DFT results

Task: estimate the r2SCAN+D3(BJ) result for C2H5F6N2Bi (space group P2_1/c).
Answer: average nearest-neighbor distance at the 6-coordinate Bi site 2.004 Å